First-principles data

[the study of adsorption in HSE06+D4 (starting from r2SCAN's structures)] KTa2Mo2Si8N16 in Amm2, (100) surface: E_ads(O) from HSE06+D4 = 2.96 eV
[the study of adsorption in HSE06+D4 (starting from r2SCAN+rVV10's structures)] orthorhombic La2Ni2In in Pbam, no. 55, (110) facet: E_ads(O) from HSE06+D4 = -1.80 eV